{"compound": "LaY₄As₅", "space_group": "C2/m", "method": "MACE-MPA-0 (machine-learned potential)", "unit cell volume (Z = 2) [Å³]": 517.5}
{"compound": "AlGa₇C₆", "space_group": "Pm", "method": "DFT (r2SCAN)", "unit cell volume [Å³]": 171.0, "number of formula units Z": 1, "volume per atom [Å³]": 12.22}
{"compound": "Mg₃BN₃", "space_group": "P4/mmm", "method": "hybrid DFT (HSE06)", "unit cell volume [Å³]": 74.37, "number of formula units Z": 1}
{"compound": "Cu2TlIn5P4S4", "space_group": "I-42m", "method": "DFT-PBEsol", "unit cell volume (Z = 2) [Å³]": 743.8}
{"compound": "Zn₃SeTe₂", "space_group": "P3m1", "method": "DFT-PBE", "unit cell volume [Å³]": 163.9, "number of atoms in the cell": 6}
{"compound": "CoNiGa₂", "space_group": "P4/mmm", "method": "DFT (r2SCAN)", "unit cell volume [Å³]": 47.32, "number of atoms in the cell": 4}
{"compound": "PbHgBr₂I₂", "space_group": "C2/m", "method": "r²SCAN+rVV10", "unit cell volume [Å³]": 429.4, "number of formula units Z": 2}
{"compound": "AlTe", "space_group": "I4/mcm", "method": "HISS", "unit cell volume (Z = 8) [Å³]": 452.6}